Computed values

- monoclinic PtPd3B2(110) slab (P21), slab: large: the study of adsorption in BEEF-vdW (on RPBE's structures) spread of the adsorption energy of H over BEEF-vdW's ensemble 0.09 eV, spread of the adsorption energy of S over BEEF-vdW's ensemble 0.15 eV, spread of the adsorption energy of H less that of S over BEEF-vdW's ensemble 0.10 eV